First-principles data

[r2SCAN+rVV10] monoclinic Rb2Ba3Cu2Sb2S10 in C2/m: 46 component of the elastic stiffness tensor in Voigt notation = -2.7 GPa
[r2SCAN+rVV10] triclinic Pd4Te3Br4 in P-1: 11 component of the elastic stiffness tensor in Voigt notation = 59.2 GPa, 12 component of the elastic stiffness tensor in Voigt notation = 13.5 GPa, 13 component of the elastic stiffness tensor in Voigt notation = 15.8 GPa, 22 component of the elastic stiffness tensor in Voigt notation = 43.6 GPa, 23 component of the elastic stiffness tensor in Voigt notation = 11.5 GPa, 33 component of the elastic stiffness tensor in Voigt notation = 40.9 GPa
[r²SCAN] Sr3In2Sn3 in Cmcm: 44 component of the elastic stiffness tensor in Voigt notation = 22.4 GPa, 55 component of the elastic stiffness tensor in Voigt notation = 16.1 GPa, 66 component of the elastic stiffness tensor in Voigt notation = 8.8 GPa
[r²SCAN] monoclinic BaGa2Ge2O8 in P21/c: 46 component of the elastic stiffness tensor in Voigt notation = -2.3 GPa
[r2SCAN+rVV10] CaLa2ScSe4 in P2/m: 46 component of the elastic stiffness tensor in Voigt notation = 24.0 GPa
[r²SCAN] scheelite-type CaSeO4: 16 component of the elastic stiffness tensor in Voigt notation = -17.4 GPa
[r²SCAN] tetragonal TiAg3 in P4/nmm: 11 component of the elastic stiffness tensor in Voigt notation = 173 GPa, 12 component of the elastic stiffness tensor in Voigt notation = 61.8 GPa, 13 component of the elastic stiffness tensor in Voigt notation = 91.4 GPa, 33 component of the elastic stiffness tensor in Voigt notation = 140 GPa, 44 component of the elastic stiffness tensor in Voigt notation = 49.3 GPa, 66 component of the elastic stiffness tensor in Voigt notation = 18.1 GPa
[r²SCAN] orthorhombic Nb2WPd in Cmmm: 11 component of the elastic stiffness tensor in Voigt notation = 314 GPa, 12 component of the elastic stiffness tensor in Voigt notation = 183 GPa, 13 component of the elastic stiffness tensor in Voigt notation = 177 GPa, 22 component of the elastic stiffness tensor in Voigt notation = 335 GPa, 23 component of the elastic stiffness tensor in Voigt notation = 132 GPa, 33 component of the elastic stiffness tensor in Voigt notation = 351 GPa
[r²SCAN] monoclinic Sr4Ir2Ga3 in C2/m: 44 component of the elastic stiffness tensor in Voigt notation = 30.0 GPa, 55 component of the elastic stiffness tensor in Voigt notation = 23.1 GPa, 66 component of the elastic stiffness tensor in Voigt notation = 31.3 GPa, 15 component of the elastic stiffness tensor in Voigt notation = -2.1 GPa, 25 component of the elastic stiffness tensor in Voigt notation = -6.8 GPa, 35 component of the elastic stiffness tensor in Voigt notation = 8.5 GPa
[r2SCAN+rVV10] monoclinic Ag2HgGeTe3Se in Cm: 46 component of the elastic stiffness tensor in Voigt notation = -0.3 GPa
[r²SCAN] orthorhombic Na2PtSe2 in Cmc21: 11 component of the elastic stiffness tensor in Voigt notation = 124 GPa, 12 component of the elastic stiffness tensor in Voigt notation = 23.8 GPa, 13 component of the elastic stiffness tensor in Voigt notation = 20.4 GPa, 22 component of the elastic stiffness tensor in Voigt notation = 49.7 GPa, 23 component of the elastic stiffness tensor in Voigt notation = 24.7 GPa, 33 component of the elastic stiffness tensor in Voigt notation = 47.2 GPa
[r²SCAN] orthorhombic MoPd4Au in Pmmm: 11 component of the elastic stiffness tensor in Voigt notation = 327 GPa, 12 component of the elastic stiffness tensor in Voigt notation = 171 GPa, 13 component of the elastic stiffness tensor in Voigt notation = 118 GPa, 22 component of the elastic stiffness tensor in Voigt notation = 271 GPa, 23 component of the elastic stiffness tensor in Voigt notation = 160 GPa, 33 component of the elastic stiffness tensor in Voigt notation = 312 GPa